First-principles data

## FrCuUTe3 (Cmcm, No. 63)
r2SCAN+rVV10 results
maximum sphere-projected spin moment: 2.17 μ_B

## Tl3LaNp2Te6 (C2/m)
r2SCAN+rVV10 results
maximum sphere-projected spin moment: 3.83 μ_B

## CsNiI3 (P63/mmc, No. 194)
r2SCAN+U+rVV10 results
maximum sphere-projected spin moment: 1.54 μ_B
energy of the lowest competing magnetic order relative to the lowest altermagnetic order: -3.5 meV per magnetic atom

## Mg14ZnVO16 (P4/mmm, No. 123)
r2SCAN+U results
maximum sphere-projected spin moment: 2.19 μ_B

## SrMoO3 (P4/mmm, No. 123)
r2SCAN+U results
maximum sphere-projected spin moment: 1.00 μ_B

## MnFe2Cl8 (C2/m, No. 12)
r2SCAN+U+rVV10 results
maximum sphere-projected spin moment: 4.45 μ_B

## CrZn6 (Fm-3m, No. 225)
DFT (r2SCAN) results
maximum sphere-projected spin moment: 2.84 μ_B

## AuAlCr4S8 (F-43m)
DFT (r2SCAN) results
maximum sphere-projected spin moment: 2.74 μ_B
energy of the lowest competing magnetic order relative to the lowest altermagnetic order: -46 meV per magnetic atom

## Li3Np2ZrS6 (C2/m)
DFT (r2SCAN) results
maximum sphere-projected spin moment: 3.63 μ_B

## SrCrSn(PO4)3 (R-3, No. 148)
r2SCAN+U results
maximum sphere-projected spin moment: 2.44 μ_B

## Ag(O2)F2 (C2/m, No. 12)
r2SCAN+rVV10 results
maximum sphere-projected spin moment: 0.56 μ_B

## Ce2Ni5B4 (C2/m, No. 12)
DFT (r2SCAN) results
maximum sphere-projected spin moment: 0.64 μ_B

## K2PuBr6 (C2/m, No. 12)
r2SCAN+U results
maximum sphere-projected spin moment: 4.03 μ_B

## Pt2VGa (P4/mmm, No. 123)
DFT (r2SCAN) results
maximum sphere-projected spin moment: 1.79 μ_B

## CaMoF6 (C2/m, No. 12)
r2SCAN+U results
maximum sphere-projected spin moment: 1.10 μ_B

## Ti4VFe (C2/m, No. 12)
DFT (r2SCAN) results
maximum sphere-projected spin moment: 1.50 μ_B

## Ba3AgUS6 (R-3c)
r2SCAN+rVV10 results
maximum sphere-projected spin moment: 1.16 μ_B
energy of the lowest competing magnetic order relative to the lowest altermagnetic order: -0.4 meV per magnetic atom

## Ca2CoSi (R3m, No. 160)
r2SCAN+rVV10 results
maximum sphere-projected spin moment: 0.78 μ_B

## Na3LiZnRuO6 (C2, No. 5)
DFT (r2SCAN) results
maximum sphere-projected spin moment: 1.16 μ_B

## Cs3CoO3 (Cmcm, No. 63)
r2SCAN+U+rVV10 results
maximum sphere-projected spin moment: 2.65 μ_B

## SrFe2Al3 (Cmcm, No. 63)
DFT (r2SCAN) results
maximum sphere-projected spin moment: 2.54 μ_B
energy of the lowest competing magnetic order relative to the lowest altermagnetic order: -367 meV per magnetic atom

## K2PaTe3 (C2/m, No. 12)
r2SCAN+rVV10 results
maximum sphere-projected spin moment: 1.07 μ_B

## NiGa2SnO6 (R3, No. 146)
r2SCAN+U results
maximum sphere-projected spin moment: 1.71 μ_B

## Cs2TaCl4F2 (C2/m, No. 12)
r2SCAN+rVV10 results
maximum sphere-projected spin moment: 0.34 μ_B